DFT results

r²SCAN run on F3 Li1 Pd1 [Immm] finished: magnetization M = 0.00 μ_B/atom
r²SCAN run on Ce1 Ge1 Ti1 [I4/mmm] finished: magnetization M = 1.01 μ_B/atom
r²SCAN run on F8 Gd1 Na1 Pd2 [I422] finished: magnetization M = 0.58 μ_B/atom
r²SCAN run on Hf1 Re10 W2 Zr5 [R3m] finished: magnetization M = 0.00 μ_B/atom
r²SCAN+rVV10 run on diaboleite (Pb2Cu(OH)4Cl2) finished: magnetization M = 0.00 μ_B/atom
r²SCAN run on B1 Fe14 Y2 [P42/mnm] finished: magnetization M = 1.95 μ_B/atom [experimental value: saturation moment per atom = 1.79 μB]
r²SCAN run on V5As3 [I4/mcm] finished: magnetization M = 0.00 μ_B/atom
r²SCAN+rVV10 run on Ni12 P7 Y2 [P-6] finished: magnetization M = 0.00 μ_B/atom